Computed values

Zr3PdN (#63) was studied in r²SCAN, where its ħω_p equals 3.37 eV, its rms band velocity at the Fermi level equals 3.82 ×10⁵ m/s, its interconnect figure of merit ρλ equals 17.2 ×10⁻¹⁶ Ω m², its ħω_p,min equals 2.90 eV, its maximum plasma frequency equals 3.74 eV and its resistivity–mean free path product along the best axis equals 14.7 ×10⁻¹⁶ Ω m².

Y8AuSb3Te4 (#166) was studied in r2SCAN+rVV10, where its ħω_p equals 2.25 eV, its rms band velocity at the Fermi level equals 3.68 ×10⁵ m/s, its interconnect figure of merit ρλ equals 41.8 ×10⁻¹⁶ Ω m², its ħω_p,min equals 2.23 eV, its maximum plasma frequency equals 2.30 eV and its resistivity–mean free path product along the best axis equals 41.6 ×10⁻¹⁶ Ω m².